Simulation summary

AgHg2InTe4 (I-42m, no. 121) / GGA-PBEsol / cell volume 540.5 Å³ / number of formula units Z 2 / volume per atom 33.78 Å³
HgLi2AcBi2 (P-3m1, no. 164) / SCAN / cell volume V (6 atoms) 160.5 Å³